Simulation summary

We ran PBEsol with spin–orbit coupling on cubic PdSbTe in #198 and found that its RMS Fermi speed is 0.54 ×10⁶ m/s, its logarithmic average phonon frequency ω_log is 11 meV, its α²F(ω)/ω-weighted RMS phonon energy is 13 meV, its λ⟨(ħω)²⟩ is 63 meV², its phonon energy at which the cumulative electron-phonon coupling λ(ω) reaches half its total is 10 meV and its highest phonon energy ħω_max is 22 meV.
We ran HSE06 on monoclinic Pb2SO4F2(001) in #15 (4.1 Å film) and found that its theoretical Eg is 5.88 eV.
We ran r²SCAN on tetragonal BaMgSi in #129 and found that its Ba 5d projected DOS at the Fermi level (states/eV per Ba atom) is 0.080 and its Si 3p projected DOS at the Fermi level (states/eV per Si atom) is 0.15.
We ran r²SCAN on hexagonal Hf6AlSn2 in #189 and found that its shear modulus of elasticity is 65.4 GPa, its Young's modulus of elasticity is 166 GPa, its negative ratio of transverse to axial strain is 0.27, its ρ is 11.4 g/cc, its bulk modulus is 119 GPa and its universal elastic anisotropy index is 0.44.